formula	space group	case	method	remark	result
orthorhombic NaPu(CO3)2	Pmc21	-	r²SCAN+U	-	energy above the convex hull 0.0 meV atom⁻¹; crystal density 5.54 g/cm³
crystalline Hf3Nb on amorphous ZrO2 with 2 O/nm² between them	-	-	r²SCAN with HSE06 band edges	a learned potential made the glass; doubtful	p-type Schottky barrier 4.294 eV
LaMgCu2	R-3m	-	r2SCAN meta-GGA	-	shortest Mg–Cu bond length 2.68 Å; shortest La–Cu bond length 2.87 Å
C4H12Br4CuN2	C2/c	at 3 GPa	r²SCAN+D3(BJ)	-	volume 11 Å^3/atom
triclinic CoSb2O3Cl2	P-1	-	r²SCAN+U+rVV10 shifted to the HSE06 gap	-	absorption threshold for vertical transitions at α = 1 μm⁻¹ 4.06 eV; computed onset–gap separation (E_onset − E_gap) 0.26 eV; absorption threshold for vertical transitions at α = 10 μm⁻¹ 4.44 eV; linear absorption coefficient (direct transitions, 589 nm) 0.00 per μm; η_max of an ideal 0.5 μm thick solar cell (direct transitions only) 0.0 %
BaAu10Sb	Pmmm	-	r2SCAN meta-GGA	-	number of electrons in occupied 5p states per Sb atom 3.4; EF-referenced center of mass of the occupied Sb 5p partial DOS -2.47 eV
monoclinic iron silicide (Fe3Si4)	C2/m	(001) slab, 8.9 Å film	GGA-PBEsol	-	⟨dNN⟩ 2.270 Å; z_max − z_min of the slab's atomic positions 7.379 Å; shortest nearest-neighbor distance 2.214 Å
Mg4SiTe6	Cc	-	r²SCAN+rVV10	-	energy above the convex hull 26 meV atom⁻¹; cohesive energy per atom 3.21 eV/atom; crystal density 4.24 g/cm³; spin-orbit-corrected formation energy per atom -0.740 eV/atom
In2SnO5	Cmcm	interstitial Sn	r²SCAN with HSE06 band edges	-	(+1/+2) defect level above the top of the valence band 2.80 eV; (+1/+2) defect level below the bottom of the conduction band 0.12 eV; (0/+1) defect level above the top of the valence band 2.89 eV; (0/+1) defect level below the bottom of the conduction band 0.03 eV
tetragonal intermetallic Fe3CuAl4	P4/mmm	-	r2SCAN meta-GGA	-	largest local spin moment inside an integration sphere 2.20 μ_B
monoclinic Li2In2SiS6	Cc	-	r2SCAN meta-GGA	-	frequency of the most intense IR-active phonon 535 cm⁻¹; integrated intensity of the strongest infrared absorption band 528 km/mol; sum of infrared (IR) band intensities 4228 km/mol; frequency of the highest polar LO mode 575 cm⁻¹
orthorhombic cesium cobalt iodide (Cs3CoI5)	Pnma	-	r²SCAN+U+rVV10	-	crystal density 4.37 g/cm³; ΔE vs. competing phases -3 meV atom⁻¹
orthorhombic intermetallic Ca6PdAu5	Cmmm	-	r2SCAN meta-GGA	-	imaginary part of the interband dielectric function at 3 eV 5.5; imaginary part of the interband dielectric function at 5 eV 5.9
rhombohedral MoTeO6	R-3	O interstitial	r²SCAN with HSE06 band edges	-	number of singly occupied orbitals in the +3 charge state 1; number of singly occupied orbitals in the +2 charge state 0.00; number of singly occupied orbitals in the +1 charge state 1; number of singly occupied orbitals in the 0 charge state 0.00
triclinic BaAlSi5O2N7	P1	-	r2SCAN meta-GGA	-	formation energy -1.8 eV/atom
glassy Al23Hf16O50N11	-	-	r²SCAN+rVV10	a learned potential made the glass	mass per unit volume 6.293 g/cm³; Young's modulus E 152.950 GPa; mean cation coordination number 5.090; avg. bond length 1.962 Å; energy of formation from the elements -3.045 eV/atom
orthorhombic cobalt nickel nitride (Co2Ni4N)	Cmmm	-	r2SCAN meta-GGA	-	bulk modulus K 208 GPa
rhombohedral lead tin zinc selenide (Pb5SnZnSe7)	R3m	-	GFN1-xTB (tight binding)	-	volume 25 Å^3/atom
Na2Mg2RuH8	Pbam	-	r2SCAN meta-GGA	-	energy offset between the first and second valence bands 0.00 eV
MgPd6Bi	P4/mmm	-	r2SCAN meta-GGA	-	phonon energy at 50% accumulation of the 77 K electrical resistivity 9.8 meV
Na2Li2CaBi2	R-3m	-	HSE06 hybrid DFT	-	computed largest Eg near the Fermi energy 0.929 eV; computed energy gap between occupied and unoccupied states 0.929 eV
monoclinic intermetallic Sc3Au2Ga4	C2/m	-	r2SCAN meta-GGA	-	modulus of rigidity 54.6 GPa; elastic modulus 139 GPa; transverse contraction ratio 0.27; crystal density 8.20 g/cm³; hydrostatic bulk modulus 96.8 GPa; A^U 0.26
MoCo3Ni4	I4/mmm	-	r2SCAN meta-GGA	-	modulus of rigidity 103 GPa; elastic modulus 267 GPa; transverse contraction ratio 0.30; crystal density 9.43 g/cm³; hydrostatic bulk modulus 223 GPa; A^U 1.5
orthorhombic Mg2CdSeS2	Cmc21	Al atom occupying a Mg lattice site, in the growth that favours it most	r²SCAN+rVV10 with HSE06 band edges	-	formation energy (charge +1, Fermi level at VBM) -2.32 eV; formation energy (charge 0, Fermi level at VBM) 1.05 eV; formation energy (charge -1, Fermi level at VBM) 4.66 eV
tetragonal intermetallic Mn2CoGa	P42/mnm	(110) slab	r2SCAN meta-GGA	-	work function φ 4.0 eV
monoclinic TlSc(CO3)2	C2/c	-	r²SCAN with spin–orbit coupling	-	valence-band spin-splitting energy 0.00 meV; spin-splitting parameter α of the valence band 0.00 eV Å; spin splitting of the conduction band 0.00 meV; conduction-band spin-splitting constant α 0.00 eV Å
CaCo2F6	P-31m	-	r²SCAN+U	-	Vzz(Ca) -0.41 ×10²¹ V/m²; quadrupole asymmetry parameter for calcium 0.00; Ca NQCC (absolute value) 0.406 MHz; highest-frequency Ca NQR line 0.087 MHz; Vzz(Co) 9.69 ×10²¹ V/m²; quadrupole asymmetry parameter for cobalt 0.00
triclinic C13H10ClNO	P-1	-	HSE06 hybrid DFT	-	computed E_gap 4.0 eV
TiRhBi	F-43m	-	r2SCAN meta-GGA	-	volume 20 Å^3/atom
wurtzite ZnO	-	migration of the O vacancy, 2+ charge state	CCSD(T) embedded in RPA+	not checked against measurements	migration barrier for a nearest-neighbor hop of 3.21 Å 1.68 eV
trigonal intermetallic CaYCu2Sn2	P-3m1	-	r2SCAN meta-GGA	-	elastic stiffness constant C11 148 GPa; elastic stiffness constant C12 37.1 GPa; elastic stiffness constant C13 38.8 GPa; elastic stiffness constant C33 65.6 GPa; elastic stiffness constant C44 35.0 GPa; elastic stiffness constant C14 6.3 GPa
tetragonal intermetallic Ni4Cu3	I4/mmm	+1.5% biaxial strain in the (001) plane	PBEsol+DMFT	-	maximum PM-phase persistent d-shell moment 0.293 μ_B; maximum equal-time d-shell moment 1.014 μ_B; quasiparticle mass enhancement 2.132